Computed values

| crystal | space group | method | result |
|---|---|---|---|
| zinc selenite (ZnSeO₃) | C2/m | r2SCAN+rVV10 | volume of the unit cell (20 atoms) 271.2 Å³ |
| lead diselenide (PbSe₂) | I4/mcm | GFN1-xTB (tight binding) | volume of the unit cell 279.6 Å³; number of formula units Z 4; volume per atom 23.30 Å³ |